We ran rVV10 on C8H7BrO2 (P-1, triclinic) and found that its computed VBM–CBM gap is 2.2 eV.

We ran LDA on BaPd2P4 (barium palladium phosphide) (I4/mmm, tetragonal) (in the unit cell of BaNi2P4) and found that its computed VBM–CBM gap is 0.0 eV.